Simulation summary

Crystal & System & Theory & Remark & Softest optical mode frequency at q = 0 (negative if unstable) [cm-1] \\
\hline
1T-PtS2 & shear strain of +3.38% between the [1-100] and [0001] directions & GFN1-xTB (tight binding) & doubtful: it relaxed to a cell whose proportions differ from the given one's by over 8% & -338.9 \\